Computed values

- Al<sub>2</sub>Pd<sub>4</sub>Zn<sub>3</sub> (#12): DFT (r2SCAN) Im ε<sub>inter</sub> at ħω = 3 eV 8.2, Im ε<sub>inter</sub> at ħω = 5 eV 7.4
- AlCo<sub>5</sub> (#65): DFT (r2SCAN) Im ε<sub>inter</sub> at ħω = 0.5 eV 73, Im ε<sub>inter</sub> at ħω = 0.75 eV 52, Im ε<sub>inter</sub> at ħω = 1 eV 37, Im ε<sub>inter</sub> at ħω = 1.25 eV 28, Im ε<sub>inter</sub> at ħω = 1.5 eV 25, Im ε<sub>inter</sub> at ħω = 2 eV 20
- Al<sub>3</sub>Pt<sub>7</sub> (#12): DFT (r2SCAN) Im ε<sub>inter</sub> at ħω = 0.5 eV 61, Im ε<sub>inter</sub> at ħω = 0.75 eV 59, Im ε<sub>inter</sub> at ħω = 1 eV 42, Im ε<sub>inter</sub> at ħω = 1.25 eV 33, Im ε<sub>inter</sub> at ħω = 1.5 eV 27, Im ε<sub>inter</sub> at ħω = 2 eV 22
- Ba4Se3Br (I4/mmm): r²SCAN+rVV10 Im ε<sub>inter</sub> at ħω = 3 eV 0.10, Im ε<sub>inter</sub> at ħω = 5 eV 3.4
- CuLaZn<sub>2</sub> (#216): DFT (r2SCAN) Im ε<sub>inter</sub> at ħω = 3 eV 9.8, Im ε<sub>inter</sub> at ħω = 5 eV 8.1
- Ga<sub>2</sub>MgNi<sub>2</sub> (#127): DFT (r2SCAN) Im ε<sub>inter</sub> at ħω = 3 eV 11, Im ε<sub>inter</sub> at ħω = 5 eV 14
- As<sub>3</sub>TeY<sub>4</sub> (#194): r²SCAN+rVV10 Im ε<sub>inter</sub> at ħω = 3 eV 10, Im ε<sub>inter</sub> at ħω = 5 eV 9.4
- AgPt<sub>2</sub>Sr<sub>4</sub> (#166): DFT (r2SCAN) Im ε<sub>inter</sub> at ħω = 3 eV 8.1, Im ε<sub>inter</sub> at ħω = 5 eV 4.1
- NdRh3Si2 (Imma): DFT (r2SCAN) Im ε<sub>inter</sub> at ħω = 3 eV 11, Im ε<sub>inter</sub> at ħω = 5 eV 8.6
- Ir<sub>4</sub>NiW<sub>3</sub> (#139): DFT (r2SCAN) Im ε<sub>inter</sub> at ħω = 0.5 eV 92, Im ε<sub>inter</sub> at ħω = 0.75 eV 66, Im ε<sub>inter</sub> at ħω = 1 eV 57, Im ε<sub>inter</sub> at ħω = 1.25 eV 40, Im ε<sub>inter</sub> at ħω = 1.5 eV 39, Im ε<sub>inter</sub> at ħω = 2 eV 38
- Ba3Ir2Ga4 (C2/m): DFT (r2SCAN) Im ε<sub>inter</sub> at ħω = 0.5 eV 63, Im ε<sub>inter</sub> at ħω = 0.75 eV 36, Im ε<sub>inter</sub> at ħω = 1 eV 25, Im ε<sub>inter</sub> at ħω = 1.25 eV 18, Im ε<sub>inter</sub> at ħω = 1.5 eV 16, Im ε<sub>inter</sub> at ħω = 2 eV 13
- La6PtS5 (C2/m): r²SCAN+rVV10 Im ε<sub>inter</sub> at ħω = 0.5 eV 52, Im ε<sub>inter</sub> at ħω = 0.75 eV 45, Im ε<sub>inter</sub> at ħω = 1 eV 36, Im ε<sub>inter</sub> at ħω = 1.25 eV 20, Im ε<sub>inter</sub> at ħω = 1.5 eV 10, Im ε<sub>inter</sub> at ħω = 2 eV 3.3
- Al<sub>5</sub>Ga<sub>7</sub> (#12): DFT (r2SCAN) Im ε<sub>inter</sub> at ħω = 0.5 eV 334, Im ε<sub>inter</sub> at ħω = 0.75 eV 177, Im ε<sub>inter</sub> at ħω = 1 eV 91, Im ε<sub>inter</sub> at ħω = 1.25 eV 50, Im ε<sub>inter</sub> at ħω = 1.5 eV 29, Im ε<sub>inter</sub> at ħω = 2 eV 12
- Ir<sub>3</sub>Zn<sub>5</sub> (#65): DFT (r2SCAN) Im ε<sub>inter</sub> at ħω = 3 eV 11, Im ε<sub>inter</sub> at ħω = 5 eV 9.9
- Al<sub>6</sub>Ga<sub>8</sub>Zn (#147): DFT (r2SCAN) Im ε<sub>inter</sub> at ħω = 0.5 eV 274, Im ε<sub>inter</sub> at ħω = 0.75 eV 122, Im ε<sub>inter</sub> at ħω = 1 eV 71, Im ε<sub>inter</sub> at ħω = 1.25 eV 47, Im ε<sub>inter</sub> at ħω = 1.5 eV 38, Im ε<sub>inter</sub> at ħω = 2 eV 28
- CuInPd<sub>4</sub> (#12): DFT (r2SCAN) Im ε<sub>inter</sub> at ħω = 3 eV 9.7, Im ε<sub>inter</sub> at ħω = 5 eV 5.2
- Fe<sub>2</sub>La<sub>2</sub>O<sub>7</sub> (#227): r²SCAN+U Im ε<sub>inter</sub> at ħω = 3 eV 5.8, Im ε<sub>inter</sub> at ħω = 5 eV 2.2
- ScMgZr2 (Pmm2): DFT (r2SCAN) Im ε<sub>inter</sub> at ħω = 0.5 eV 74, Im ε<sub>inter</sub> at ħω = 0.75 eV 48, Im ε<sub>inter</sub> at ħω = 1 eV 40, Im ε<sub>inter</sub> at ħω = 1.25 eV 39, Im ε<sub>inter</sub> at ħω = 1.5 eV 35, Im ε<sub>inter</sub> at ħω = 2 eV 18
- Cr<sub>3</sub>GeN (#113): DFT (r2SCAN) Im ε<sub>inter</sub> at ħω = 3 eV 12, Im ε<sub>inter</sub> at ħω = 5 eV 9.4
- Bi<sub>2</sub>In<sub>3</sub>Mg (#141): r²SCAN+rVV10 Im ε<sub>inter</sub> at ħω = 3 eV 14, Im ε<sub>inter</sub> at ħω = 5 eV 3.5
- Ca<sub>3</sub>Ir<sub>2</sub>Zn<sub>9</sub> (#71): DFT (r2SCAN) Im ε<sub>inter</sub> at ħω = 3 eV 8.7, Im ε<sub>inter</sub> at ħω = 5 eV 4.6
- Au<sub>2</sub>YZn<sub>9</sub> (#141): DFT (r2SCAN) Im ε<sub>inter</sub> at ħω = 3 eV 17, Im ε<sub>inter</sub> at ħω = 5 eV 4.3
- P<sub>2</sub>Pd<sub>4</sub>Pt<sub>3</sub> (#2): DFT (r2SCAN) Im ε<sub>inter</sub> at ħω = 0.5 eV 72, Im ε<sub>inter</sub> at ħω = 0.75 eV 59, Im ε<sub>inter</sub> at ħω = 1 eV 40, Im ε<sub>inter</sub> at ħω = 1.25 eV 34, Im ε<sub>inter</sub> at ħω = 1.5 eV 26, Im ε<sub>inter</sub> at ħω = 2 eV 18
- PdCuSn2 (P-3m1): DFT (r2SCAN) Im ε<sub>inter</sub> at ħω = 0.5 eV 51, Im ε<sub>inter</sub> at ħω = 0.75 eV 43, Im ε<sub>inter</sub> at ħω = 1 eV 36, Im ε<sub>inter</sub> at ħω = 1.25 eV 25, Im ε<sub>inter</sub> at ħω = 1.5 eV 23, Im ε<sub>inter</sub> at ħω = 2 eV 24